Computed values

crystal, space group, method, plasma frequency [eV], rms Fermi velocity [×10⁵ m/s], resistivity times mean free path [×10⁻¹⁶ Ω m²], lowest plasma frequency [eV], highest plasma frequency [eV], resistivity times mean free path along best axis [×10⁻¹⁶ Ω m²]
YMg2Au3, P-3m1, r2SCAN meta-GGA, 4.85, 6.39, 14.6, 3.94, 5.25, 12.6
Ni2SrSb2, "I4/mmm, #139", r2SCAN meta-GGA, 4.64, 6.19, 14.5, 4.36, 5.17, 12.8
Sr3PtGa3Ge2, P-62m, r2SCAN meta-GGA, 2.96, 4.67, 29.3, 2.24, 3.26, 24.5
BaCuAl, P4/nmm, r²SCAN+rVV10, 3.94, 5.38, 17.9, 2.07, 4.60, 13.5
Hf2TaFe, P4/mmm, r2SCAN meta-GGA, 4.77, 4.58, 10.3, 3.57, 5.26, 8.60
NiPd9Zn2, P4/mmm, r2SCAN meta-GGA, 4.44, 3.29, 10.3, 4.20, 4.56, 9.81
Cr3PtN, P-4m2, r2SCAN meta-GGA, 2.29, 1.78, 18.3, 1.56, 2.58, 14.9
Co2Se3, "R-3c, #167", r2SCAN meta-GGA, 1.19, 2.06, 79.2, 1.15, 1.26, 71.5
Pu2PaRb3Se6, "C2/m, #12", r²SCAN+rVV10, 0.41, 0.45, 149, 0.12, 0.57, 84.8
SnZrMg6, "Amm2, #38", r2SCAN meta-GGA, 3.64, 5.30, 21.3, 3.46, 3.91, 18.9
Bi3Sn3La8, "C2, #5", r²SCAN+rVV10, 1.55, 1.94, 43.8, 1.38, 1.70, 36.7
AlY4N3, "P63/mmc, #194", r2SCAN meta-GGA, 3.46, 5.61, 23.7, 1.03, 4.17, 16.4
NiSrGe2Si, "I4mm, #107", r2SCAN meta-GGA, 4.96, 7.24, 15.3, 4.30, 5.26, 14.1
Cu3Zr4As8, "P-4m2, #115", r2SCAN meta-GGA, 4.26, 6.17, 18.4, 1.67, 5.08, 13.0
ZnMg3La2, "R-3m, #166", r2SCAN meta-GGA, 3.50, 4.42, 18.5, 3.44, 3.62, 17.7
SnGaMgY, "Pmmm, #47", r2SCAN meta-GGA, 5.89, 9.02, 13.3, 5.74, 6.14, 12.1
Eu(OH)2·H2O, "P21/m, #11", r2SCAN meta-GGA, 0.58, 1.20, 357, 0.57, 0.59, 322
Pt5Ba8, "Amm2, #38", r2SCAN meta-GGA, 1.70, 3.15, 56.7, 1.58, 1.78, 49.2
Cu5Si2S7, "Cc, #9", r2SCAN meta-GGA, 1.28, 1.39, 46.3, 1.05, 1.49, 35.8
PdYBaSe3, "Pnma, #62", r²SCAN+rVV10, 1.56, 3.59, 72.9, 0.14, 2.68, 24.8
Co5Y2Ge4, "Fmmm, #69", r2SCAN meta-GGA, 2.28, 2.79, 28.2, 1.94, 2.64, 24.7
RuCo2Y2, "C2/c, #15", r2SCAN meta-GGA, 2.49, 2.93, 25.7, 2.33, 2.60, 21.6
Au2Co2Zr5, "Cmce, #64", r2SCAN meta-GGA, 2.05, 1.86, 24.2, 1.66, 2.41, 18.7
RhCr, "Pmma, #51", r2SCAN meta-GGA, 4.07, 3.14, 10.5, 3.24, 4.58, 8.80